DFT results

C<sub>10</sub>HgMn<sub>2</sub>O<sub>10</sub> (No. 2), +3% equibiaxial strain in (010) | RS-DDH | calculated smallest direct gap: 5.015 eV
Si<sub>2</sub>Al (No. 123) | GGA-PBEsol | resistivity–mean free path product in the basal plane: 5.589 10⁻¹⁶ Ω m² | ρλ along the c-axis: 5.555 10⁻¹⁶ Ω m²
KNaAg<sub>2</sub>GeS<sub>4</sub> (No. 22) | r2SCAN+rVV10 | calculated bandgap: 1.88 eV
Zn<sub>2</sub>Cr<sub>5</sub>(PO<sub>4</sub>)<sub>6</sub> (No. 2) | r2SCAN+U | compression modulus: 146 GPa
LiTl<sub>2</sub>MnCl<sub>5</sub> (No. 36) | r2SCAN+U+rVV10 | formation energy: -1.51 eV atom⁻¹
MgSeO<sub>3</sub> (magnesium selenite) (No. 62), carbon substitutional on oxygen (CO), Wyckoff position 8d at (0.18, 0.08, 0.36) | r2SCAN with HSE06 band edges | 0–0 transition energy for hole capture starting from charge state -2: 2.89 eV | lattice relaxation energy for hole capture by the -2 charge state: 1.28 eV | average phonon energy for hole capture in charge state -2: 33 meV | lower bound on the electron–phonon coupling strength (Huang–Rhys S) for hole capture at defect charge -2: 39.0 | classical hole capture barrier (q = -2): 0.50 eV | vertical emission energy for radiative hole capture by the -2 state: 1.61 eV
cobalt(111) (Fm-3m)/SrAgP(0001) (P6<sub>3</sub>/mmc) | r2SCAN+rVV10 | shortest nearest-neighbour distance across the interface: 2.24 Å | interface dipole potential: 0.59 eV
BaCa2Ti2H14 (I4/mmm), at 600 K | r²SCAN | lattice thermal conductivity κ<sub>L</sub>: 3.7 W/(m·K) | κ<sub>L</sub> (isotopically pure): 3.7 W/(m·K) | κ<sub>L</sub> at 100 nm grain size: 2.8 W/(m·K) | lattice thermal diffusivity α<sub>L</sub>: 1.2 mm²/s | ρc_v: 3.04 MJ/(m³ K) | heat-capacity-weighted anharmonic linewidth (% of frequency): 4.3
InAs (indium arsenide), hydrogen interstitial defect (H<sub>i</sub>) | the study of a defect (r2SCAN, against HSE06's band edges) | mid-gap defect formation energy in the most favourable chemical-potential limit: 1.31 eV
Sb<sub>2</sub>B<sub>2</sub>P<sub>3</sub>As (No. 156) | HSE | average volume per atom: 18.1 Å³ per atom
interface between dinickel germanide and 3C-SiC(110) | r²SCAN | specific interface energy γ<sub>i</sub>: 2.23 J/m2
KMg2Zn2Bi3 (R-3m) | GGA-PBEsol | formation energy: -0.17 eV atom⁻¹
CsZn4As3 (P4/mmm), at T = 300 K | r²SCAN | phonon frequency at 50% of cumulative κ<sub>lat</sub> (grain size 100 nm): 48 1/cm | phonon frequency at 90% of cumulative κ<sub>lat</sub> (grain size 100 nm): 109 1/cm
La<sub>2</sub>Ni<sub>4</sub>Sn<sub>3</sub>Ge (No. 115) | r²SCAN | energy width ΔE of the hyperbolic window: 0.00 eV | mean imaginary part of the interband dielectric function from 800 to 2500 nm: 26
PdPt3Zn4 (I4/mmm) | r²SCAN | N(E<sub>F</sub>) with SOC: 0.19 per eV per atom
Cs3CrBr6 (P21/c) | r2SCAN+U+rVV10 | hole effective mass along the b axis: 5.5 m₀ | effective hole mass along a direction 2° from the a axis: 8.2 m₀